* Ag2SiS3 in P21/c: r²SCAN+rVV10 with independent particles and HSE06's gap, where absorption reaches 1 per μm (remark: by direct transitions alone, 0.40 eV above the indirect gap) photon energy at which absorption reaches 1 per μm 2.92 eV
* Ti6Na2O13 in C2/m, gap: HSE06, wavelength: 589, thickness: 500: r²SCAN with independent particles and HSE06's gap, where absorption reaches 1 per μm photon energy at which absorption reaches 1 per μm 4.70 eV
* CdBe4Te5 in I-4m2: r²SCAN with independent particles and HSE06's gap, where absorption reaches 1 per μm (remark: 0.90 eV above the gap) photon energy at which absorption reaches 1 per μm 3.23 eV
* zinc-blende CdTe in F-43m: r²SCAN with independent particles and G0W0's gap, where absorption reaches 1 per μm photon energy at which absorption reaches 1 per μm 1.81 eV
* chalcopyrite MgGeP2: r²SCAN with independent particles and HSE06's gap, where absorption reaches 1 per μm (remark: 0.65 eV above the gap) photon energy at which absorption reaches 1 per μm 2.76 eV